Simulation summary

At the r²SCAN+U, with HSE06's ε∞ level, triclinic TiCuGdLaO6 (#2) shows a highest phonon frequency at Γ with the non-analytical term correction of 699 1/cm and a highest principal index of refraction of 2.24.